DFT results

BEEF-vdW gives SiSn (Cm) a cell volume V of 334.6 Å³ and a number of formula units Z of 6.
r²SCAN gives TaAuO4 (C2/c, #15) a cell volume V (Z = 4) of 323.0 Å³ and a volume per atom of 13.46 Å³.
r²SCAN gives GaIn2B6 (R-3m, #166) a cell volume V (hexagonal axes, Z = 3) of 296.5 Å³ and a volume per atom of 10.98 Å³.
r²SCAN gives Hf4B3C (Pm-3m, #221) a cell volume V (Z = 1) of 108.5 Å³.
LDA predicts that Cd4CsP2As (P4/mmm, #123) has a cell volume V (8 atoms) of 200.5 Å³.
r²SCAN gives GaInNa2 (F-43m, #216) a cell volume V of 352.2 Å³ and a number of formula units Z of 4.
GGA-PBEsol gives Al2S3 (Imm2, #44) a cell volume V of 212.9 Å³ and a number of atoms in the cell of 10.
r²SCAN gives ZnO a cell volume V (4 atoms) of 47.56 Å³ and a volume per atom of 11.89 Å³.
rVV10 gives PF5 (P6_3/mmc, #194) (remark: doubtful: two programs disagree under rVV10) a cell volume V of 158.2 Å³ and a number of atoms in the cell of 12.
r²SCAN predicts that Ga2ScZr6N3 (C2/m, #12) has a cell volume V (24 atoms) of 401.4 Å³.
HSE predicts that half-Heusler IrZrSb has a cell volume V (12 atoms) of 250.2 Å³.
r²SCAN gives NbAgO3 (R3, #146) a cell volume V (hexagonal axes) of 736.2 Å³, a number of formula units Z of 12 and a volume per atom of 12.27 Å³.
r2SCAN+rVV10 predicts that Pt2SnS6 (P-3m1, #164) has a cell volume V (9 atoms) of 181.3 Å³ and a volume per atom of 20.14 Å³.
HSEsol predicts that Co4SiGe (Pmc2_1, #26) (remark: doubtful: the cell isn't fully relaxed) has a cell volume V of 135.7 Å³ and a number of atoms in the cell of 12.
LDA gives Al3CuRu2 (Cmmm, #65) a cell volume V of 153.8 Å³ and a number of formula units Z of 2.
PET-OMat-S (machine-learned potential) gives CuAgAuPd (I-4m2, #119) a cell volume V of 125.7 Å³ and a number of atoms in the cell of 8.
HISS gives Hf3Ba3As5P (Cm, #8) a cell volume V (24 atoms) of 628.6 Å³.
GGA-PBEsol predicts that Ti2S (P-3m1, #164) has a cell volume V of 47.05 Å³, a number of atoms in the cell of 3 and a volume per atom of 15.68 Å³.
BEEF-vdW predicts that C15 Rh2La (Fd-3m, #227) has a cell volume V (24 atoms) of 464.6 Å³.
GFN1-xTB (tight binding) predicts that In4PAs2Sb (Pmm2) has a cell volume V (8 atoms) of 232.2 Å³.
GGA-PBE gives NbTiZrN3 (Imm2, #44) a cell volume V of 130.5 Å³ and a number of formula units Z of 2.
LDA gives Ga3N2Sb (P3m1) a cell volume V of 95.50 Å³ and a number of atoms in the cell of 6.
vdW-DF-cx predicts that BaCaZnCd (F-43m) has a cell volume V of 479.8 Å³, a number of formula units Z of 4 and a volume per atom of 29.99 Å³.
GGA-PBEsol gives CdZn3Te4 (I-42m) a cell volume V of 470.3 Å³ and a number of formula units Z of 2.